Computed values

At the r²SCAN+rVV10 level, ThNBr [No. 129] shows a volume of the unit cell (Z = 2) of 127.1 Å³. At the PET-OMat-S (machine-learned potential) level, TaNb3Rh4In2 [No. 38] shows a volume of the unit cell of 345.0 Å³, a number of formula units Z of 2 and a volume per atom of 17.25 Å³. According to rev-vdW-DF2, AgInSnTe3Se [No. 1] has a volume of the unit cell (Z = 1) of 236.6 Å³. According to rVV10, 2H-MoTe2 [P63/mmc] has a volume of the unit cell (Z = 2) of 160.6 Å³. According to MS-B86bl, SrCuSF [P4/nmm] has a volume of the unit cell of 138.1 Å³ and a number of atoms in the cell of 8. According to SevenNet-0 (machine-learned potential), W3Co3GeSi2 [P-62m] has a volume of the unit cell of 117.5 Å³ and a number of atoms in the cell of 9. At the r²SCAN+D3(BJ) level, Ba2CdTeS6 [No. 87] (remark: doubtful: it relaxed to a cell whose proportions differ from the given one's by over 8%) shows a volume of the unit cell (Z = 2) of 504.8 Å³. At the r2SCAN level, CrTi2Se4 [No. 12] shows a volume of the unit cell of 284.8 Å³ and a number of formula units Z of 2. According to LDA, Zr3C [No. 182] has a volume of the unit cell (Z = 2) of 145.1 Å³. At the PBEsol level, CaCd2P2 [No. 12] shows a volume of the unit cell (10 atoms) of 217.0 Å³. According to r2SCAN, ordered HgSe0.75S0.25 [No. 215] has a volume of the unit cell (8 atoms) of 230.3 Å³ and a volume per atom of 28.78 Å³. According to PBEsol, corundum-type In2O3 [R-3c] has a volume of the unit cell (hexagonal axes, 30 atoms) of 382.5 Å³. According to r²SCAN+SOC, V3MoSi2 [No. 42] has a volume of the unit cell of 323.1 Å³ and a number of formula units Z of 4. At the r²SCAN+rVV10 level, Sc6ReSb2 [P-62m] shows a volume of the unit cell of 201.2 Å³ and a number of formula units Z of 1. At the PBEsol level, HfZr2Cr [Pmmm] shows a volume of the unit cell (4 atoms) of 76.87 Å³. At the r²SCAN+rVV10 level, SnBi3As6 [No. 160] shows a volume of the unit cell (hexagonal axes) of 779.1 Å³ and a number of formula units Z of 3. According to r2SCAN, Au8ZnAl2 [No. 2] has a volume of the unit cell (11 atoms) of 188.4 Å³. At the HSE06 level, FeCo10Ni [No. 25] (remark: doubtful: the cell isn't fully relaxed) shows a volume of the unit cell of 141.8 Å³ and a number of formula units Z of 1. According to N12, CuAl [No. 187] (remark: doubtful: it relaxed to a cell whose proportions differ from the given one's by over 8%) has a volume of the unit cell of 29.68 Å³ and a number of formula units Z of 1. At the MACE-MPA-0 (machine-learned potential) level, Sc3InO [No. 221] shows a volume of the unit cell (5 atoms) of 89.78 Å³ and a volume per atom of 17.96 Å³. At the r²SCAN+D4 level, C17H17O2N [No. 2] shows a volume of the unit cell of 699.3 Å³ and a number of formula units Z of 2. According to LDA, Pt2Ti5N4 [No. 164] has a volume of the unit cell (11 atoms) of 117.8 Å³. At the r2SCAN level, Sr4Mg3Al [No. 123] shows a volume of the unit cell of 282.0 Å³ and a number of atoms in the cell of 8. At the r2SCAN level, YPdGa5 [P4/mmm] shows a volume of the unit cell of 128.6 Å³ and a number of formula units Z of 1. According to PBE, Ag2HgI4 [No. 82] has a volume of the unit cell of 564.0 Å³ and a number of atoms in the cell of 14. At the r2SCAN level, Sr2SiS4 [P21] shows a volume of the unit cell of 346.5 Å³ and a number of formula units Z of 2. At the SevenNet-0 (machine-learned potential) level, Sr2NI [No. 166] shows a volume of the unit cell (hexagonal axes) of 330.7 Å³ and a number of atoms in the cell of 12. According to HSE06, MoNi3 [No. 59] has a volume of the unit cell (Z = 2) of 91.41 Å³. At the PET-OMat-S (machine-learned potential) level, SiGe [Pnnm] shows a volume of the unit cell of 175.5 Å³ and a number of atoms in the cell of 8. According to PBEsol, CaAu2SiS4 [No. 23] (remark: doubtful: it relaxed to a cell whose proportions differ from the given one's by over 8%) has a volume of the unit cell (16 atoms) of 354.5 Å³. According to r²SCAN+D3(BJ), ordered Ge0.5Si0.5NbSb [No. 115] has a volume of the unit cell (6 atoms) of 110.2 Å³. According to r2SCAN, SiGeO4 [No. 20] has a volume of the unit cell of 343.9 Å³ and a number of formula units Z of 4.